Crystal & Symmetry & Functional & Result \\
\hline
Pb$_{2}$FeO$_{3}$ & Immm & DFT (PBEsol) & conventional cell volume (Z = 2) 180.9 Å³ \\
rutile-type iron(II) fluoride & - & LDA+U & cell volume 69.49 Å³; number of atoms in the cell 6 \\
Ti$_{2}$H$_{3}$Br$_{3}$ & Amm2 & r²SCAN+D3(BJ) & conventional cell volume 345.7 Å³; number of formula units Z 2 \\
elpasolite-type Cs$_{2}$AgInF$_{6}$ & - & MACE-MPA-0 (machine-learned potential) & unit cell volume (40 atoms) 794.1 Å³; volume per atom 19.85 Å³ \\